With DFT (r2SCAN), we obtain for Ca1 Y2 Zn3 [#123] a states at the Fermi level per eV per atom of its element (Ca 3d) of 0.55, a states at the Fermi level per eV per atom of its element (Y 4d) of 1.15 and a states at the Fermi level per eV per atom of its element (Zn 3d) of 0.013.

Calculations on Rh5 Sb1 Sc2 [#55] with DFT (r2SCAN) yield a states at the Fermi level per eV per atom of its element (Sc 3d) of 0.16, a states at the Fermi level per eV per atom of its element (Rh 4d) of 0.65, a states at the Fermi level per eV per atom of its element (Sb 5s) of 0.015 and a states at the Fermi level per eV per atom of its element (Sb 5p) of 0.18.